Simulation summary

LaPdGe2 in Cmcm was studied in r2SCAN, where its electron–phonon coupling constant λ equals 0.49, its percentage of the electron-phonon coupling constant λ from the three lowest branches equals 20 %, its T<sub>c</sub> equals 0.79 K, its anisotropic T<sub>c</sub> equals 0.86 K, its McMillan T<sub>c</sub> equals 0.89 K and its Allen–Dynes T<sub>c</sub> equals 0.90 K.